First-principles data

Formula; Space group; Method; Result
Ir6RhW5; No. 71; r²SCAN; "mean atoms-in-molecules (AIM) charge on W 0.98 e; mean atoms-in-molecules (AIM) charge on Rh -0.19 e; mean atoms-in-molecules (AIM) charge on Ir -0.78 e"
In2GeTe; No. 122; SOGGA; calculated band-gap energy 0.0 eV